Calculated properties

compound; symmetry; method; r²SCAN bandgap including SOC [eV]
BaCaBiH; P4/nmm; r2SCAN + SOC; 0.83
TiSnO4; Cmmm; r2SCAN + SOC; 2.21
Ag3Ga2AlSe6; No. 82; r2SCAN + SOC; 1.09
Na3PtSc3O8; No. 166; r2SCAN + SOC; 2.37
NaLaBe2H8; No. 147; r2SCAN + SOC; 3.86
Hf2ZrNi4Bi2Sb2; No. 121; r2SCAN + SOC; 0.65
PbPtBr6; No. 15; r2SCAN + SOC; 1.63
ordered Sr0.25Ca0.75CO3; No. 155; r2SCAN + SOC; 5.55
ZnPt3O6; No. 65; r2SCAN + SOC; 0.48
NH4Sn(HPO4)F; No. 62; r2SCAN + SOC; 3.12
LaNiN3; No. 12; r2SCAN + SOC; 0.40
PbGeF6; No. 148; r2SCAN + SOC; 5.42